The F_i-H_i associate in monoclinic HfO2 (P2_1/c, no. 14) was studied in HSE06 hybrid DFT (remark: F_i–H_i can rearrange into a lower defect), where its metastable (0/−) thermodynamic transition level above the valence band edge equals 5.57 eV, its metastable (0/−) thermodynamic transition level below the conduction band edge equals 0.11 eV, its metastable (−/2−) thermodynamic transition level above the valence band edge equals 3.32 eV and its metastable (−/2−) thermodynamic transition level below the conduction band edge equals 2.37 eV.

The C_O-Nb_Zr associate in monoclinic ZrO2 (P2_1/c, no. 14) was studied in r2SCAN meta-GGA (remark: the host may rearrange around C_O–Nb_Zr(+5); C_O–Nb_Zr(+5) may not be converged), where its metastable (6+/5+) thermodynamic transition level above the valence band edge equals 0.81 eV and its metastable (5+/4+) thermodynamic transition level above the valence band edge equals 1.61 eV.

Within HSE06 hybrid DFT, Mg on Ga's site next to interstitial Ga in β-Ga2O3 (C2/m) is found to have a metastable (+/0) thermodynamic transition level above the valence band edge of 3.82 eV and a metastable (+/0) thermodynamic transition level below the conduction band edge of 0.36 eV.

N on O's site next to a vacancy of Sc in cubic Sc2O3 (Ia-3) was studied in HSE06 hybrid DFT, where its metastable (−/2−) thermodynamic transition level above the valence band edge equals 3.42 eV, its metastable (−/2−) thermodynamic transition level below the conduction band edge equals 2.28 eV, its metastable (2−/3−) thermodynamic transition level above the valence band edge equals 2.83 eV and its metastable (2−/3−) thermodynamic transition level below the conduction band edge equals 2.87 eV.

Sn on In's site next to a vacancy of O in bixbyite In2O3 (Ia-3) was studied in HSE06 hybrid DFT, where its metastable (3+/2+) thermodynamic transition level above the valence band edge equals 2.19 eV, its metastable (3+/2+) thermodynamic transition level below the conduction band edge equals 0.41 eV, its metastable (2+/+) thermodynamic transition level above the valence band edge equals 2.05 eV and its metastable (2+/+) thermodynamic transition level below the conduction band edge equals 0.56 eV.

Within HSE06 hybrid DFT, Al on Si's site next to O on N's site in Si2N2O (Cmc21) is found to have a metastable (0/−) thermodynamic transition level above the valence band edge of 6.06 eV and a metastable (0/−) thermodynamic transition level below the conduction band edge of 0.55 eV.

The Al_Zn-Sn_Zn associate in ZnO was studied in HSE06 hybrid DFT, where its metastable (3+/2+) thermodynamic transition level above the valence band edge equals 2.10 eV, its metastable (3+/2+) thermodynamic transition level below the conduction band edge equals 0.43 eV, its metastable (2+/+) thermodynamic transition level above the valence band edge equals 1.92 eV and its metastable (2+/+) thermodynamic transition level below the conduction band edge equals 0.61 eV.

F_O in ZrSiO4 (I4_1/amd, no. 141) was studied in r2SCAN meta-GGA, where its metastable (+/0) thermodynamic transition level above the valence band edge equals 4.99 eV.

The Hf_Si-V_Si associate in low quartz (SiO2) was studied in PBE0 (remark: the host may rearrange around Hf_Si–v_Si(-1); Hf_Si–v_Si can rearrange into a lower defect), where its metastable (−/2−) thermodynamic transition level above the valence band edge equals 6.35 eV.

The As_Te-P_Te associate in CdTe was studied in r2SCAN meta-GGA, where its metastable (0/−) thermodynamic transition level above the valence band edge equals 0.11 eV and its metastable (−/2−) thermodynamic transition level above the valence band edge equals 0.36 eV.

The C_Al-Ga_Al associate in corundum (Al2O3) was studied in HSE06 hybrid DFT, where its metastable (+/0) thermodynamic transition level above the valence band edge equals 4.78 eV, its metastable (+/0) thermodynamic transition level below the conduction band edge equals 3.33 eV, its metastable (2−/3−) thermodynamic transition level above the valence band edge equals 5.83 eV and its metastable (2−/3−) thermodynamic transition level below the conduction band edge equals 2.27 eV.

Within r2SCAN meta-GGA, F on O's site next to Y on Sn's site in α-SnO (P4/nmm) (remark: F_O–Y_Sn(+2) has rearranged away from the named sites) is found to have a metastable (2+/+) thermodynamic transition level above the valence band edge of 0.17 eV.